- LiBa4Bi3O12 in Im-3m: GW (G₀W₀@r²SCAN) computed bandgap energy 2.13 eV